CsSrBi intermetallic (P4/nmm) (element: Cs) was studied in PET-MAD, harmonic (on a structure that the potential relaxed and DFT didn't), where its minimum optical mode frequency at Γ from a machine-learning force field (MLFF, imaginary modes negative) equals 36 cm^-1, its highest Γ-point phonon frequency without LO-TO splitting (machine-learning potential) equals 128 cm^-1, its lowest cell-doubling zone-boundary phonon frequency (MLIP, imaginary modes shown as negative) equals 15 cm^-1, its largest imaginary phonon frequency from a machine-learning potential (given as negative, 0 if none) equals 0 cm^-1, its upper limit of the phonon spectrum predicted by an ML potential equals 148 cm^-1 and its MLIP-predicted mean phonon wavenumber equals 69 cm^-1. rubidium strontium fluoride (Rb₂SrF₄) (I4/mmm) was studied in a learned potential, harmonic, on a structure that the potential relaxed and DFT didn't, where its minimum optical mode frequency at Γ from a machine-learning force field (MLFF, imaginary modes negative) equals -53 cm^-1, its highest Γ-point phonon frequency without LO-TO splitting (machine-learning potential) equals 414 cm^-1, its lowest cell-doubling zone-boundary phonon frequency (MLIP, imaginary modes shown as negative) equals -84 cm^-1, its largest imaginary phonon frequency from a machine-learning potential (given as negative, 0 if none) equals -84 cm^-1 and its upper limit of the phonon spectrum predicted by an ML potential equals 476 cm^-1.